Computed values

At the LDA level, Mg2ClI3 [Pm] shows a cell volume V (6 atoms) of 180.3 Å³ and a volume per atom of 30.05 Å³.
According to r2SCAN+rVV10, CsLaCdTe3 [Cmcm] has a unit cell volume (Z = 4) of 944.2 Å³.